Crystal; Symmetry; Method; Remark; Result
hexagonal LuPt; P63/mmc; DFT-PBE; -; total spin moment 0.00 μB per formula unit
monoclinic Na2ScNpS4; P2/m; DFT-r2SCAN; -; total magnetic moment 4.0 μB/formula unit
tetragonal CuNiMnO4; P4122; r2SCAN+U; -; total spin moment 4.00 μB/formula unit
YbAm2NbO6; P21/c; DFT-r2SCAN; -; total magnetic moment 0.00 μB per formula unit
RuPtCuAl; F-43m; DFT-r2SCAN; "doubtful; another spin order may be lower"; net magnetic moment 1.10 μB/formula unit
monoclinic AgGaP2S6; P21; r2SCAN+rVV10; -; net moment 0.00 μB/formula unit
orthorhombic MgCuP; Pnma; r2SCAN+rVV10; -; magnetic moment per formula unit 0.00 μB
orthorhombic Sn2Te3; Pnma; DFT-r2SCAN; -; net moment per formula unit 0.00 μB